Formula  Space group  Theory  DOS at the Fermi level [per eV per atom]
Pd₃Au₂In₈  Cmmm  r²SCAN  0.32
Pa₂AsN₂  P3̄m1  r²SCAN  0.36
K₃Ag₂CdCl₉  P3̄m1  r2SCAN+rVV10  0.21
Fe5Rh6Ge  P2/m  r²SCAN  0.31
Ta2BS  P63/mmc  r²SCAN  0.28
MnTeSe₄  C2/m  r2SCAN+rVV10  0.23
EuCu(SeO₃)₂  C2/c  r2SCAN+U  0.67
Y6SiTe5  C2/m  r2SCAN+rVV10  0.48
Ag₂SbTeSe₄  C2/c  r²SCAN  0.36
LaRu2Ga3  P6/mmm  r²SCAN  0.81
Ba₂Co₁₂Si₇  P6̄  r²SCAN  0.66
Ba2Al2Bi3  C2/m  r2SCAN+rVV10  0.21
CaZrPt2Ga2  P-3m1  r²SCAN  0.54
TiRh₅Ga₄  P4/mmm  r²SCAN  0.38
CaAgAl  P-6m2  r²SCAN  0.50
ZrV3S6  P6322  r²SCAN  0.39
Ba2Pt6InGe  C2/m  r²SCAN  0.33
NbZn₁₃  C2/m  r²SCAN  0.16
LiSnRuO4  Imma  r²SCAN  0.27
Cu₂Ge₂As₃P  C2  r²SCAN  0.50
Ag₉In₂Sn  P4/mmm  r²SCAN  0.29
Ca₂Pd₅Au₂In  P4/mbm  r²SCAN  0.32
ScNiZn₄  Pmma  r²SCAN  0.41
Zr3Ni4As4  Pm  r²SCAN  0.20